According to DFT (r2SCAN), tetragonal KBa₂Bi₂O₇ (#107) has an interband part of Im ε(ω) at a photon energy of 0.5 eV of 0.00, an interband part of Im ε(ω) at a photon energy of 0.75 eV of 0.00, an interband part of Im ε(ω) at a photon energy of 1 eV of 1.4, an interband part of Im ε(ω) at a photon energy of 1.25 eV of 5.2, an interband part of Im ε(ω) at a photon energy of 1.5 eV of 5.0 and an interband part of Im ε(ω) at a photon energy of 2 eV of 0.11.

At the PBEsol+DMFT level, Ni5Ag (Cmmm) shows a largest local d moment surviving at long times in the paramagnet of 0.421 μB, a maximum instantaneous local moment of a d shell of 1.032 μB and an effective mass enhancement of 2.576.

According to r2SCAN shifted to the HSE06 gap, monoclinic ZnRhF₅ (#15) has a static index of refraction (electronic only) of 1.70, an optical dielectric constant of 2.90, a real refractive index (589 nm) of 1.74, a Δn(λ → ∞) of 0.033, a birefringence Δn at 589 nm of 0.048 and a reciprocal dispersive power of 26.

According to DFT (r2SCAN), trigonal Zr₂Ni₄AlSb (#164) has a Zr-site Vzz of -4.53 ×10²¹ V/m², a quadrupole asymmetry parameter for zirconium of 0.00, a magnitude of the Zr quadrupole coupling constant of 19.3 MHz, a highest ν_NQR(Zr) of 5.78 MHz, an Al-site Vzz of 4.36 ×10²¹ V/m² and a quadrupole asymmetry parameter for aluminum of 0.00.

According to DFT (r2SCAN), Ba2ScPt7As3 (I-4m2) has an elastic constant C11 of 179 GPa, an elastic constant C12 of 73.3 GPa, an elastic constant C13 of 107 GPa, an elastic constant C33 of 178 GPa, an elastic constant C44 of 67.6 GPa and an elastic constant C66 of 14.2 GPa.

At the r2SCAN+rVV10 level, monoclinic K₂N₂Se (#15) shows a CBM effective mass of 1.40 m₀.

At the r2SCAN+rVV10 level, monoclinic Sc(NO₃)₃ (#14) shows a B0 of 31 GPa.

According to DFT (r2SCAN), monoclinic Cu₂GaSeS₂ (#9) has a shear modulus of elasticity of 28.7 GPa, a Young's modulus (Y) of 77.0 GPa, a Poisson's ratio of 0.34, a ρ of 4.91 g/cm3, a bulk modulus under hydrostatic loading of 80.5 GPa and a universal elastic anisotropy (AU) of 1.1.

According to GFN1-xTB (tight binding), orthorhombic silicon carbide (#44) (pressure: 8 GPa) has a minimum optical phonon frequency ω_min at the Γ point (imaginary modes negative) of 290.3 cm-1.

At the DFT (r2SCAN) level, orthorhombic LaVFe₁₁ (#44) shows an average La Bader charge of 1.37 e, an average V Bader charge of 0.84 e and an average Fe Bader charge of -0.20 e.

At the DFT (r2SCAN) level, tetragonal La₃Ag₄P₄O₂ (#139) shows an intensity reflection coefficient at 450 nm of 45 %, an intensity reflection coefficient at 550 nm of 36 %, an intensity reflection coefficient at 633 nm of 36 % and an intensity reflection coefficient at 650 nm of 37 %.

According to DFT (PBEsol), the (100) surface of HfZrAg (I4mm) (4.8 Å film) has an average DOS within approximately ±0.2 eV of the Fermi level of 1.300 states/eV per atom.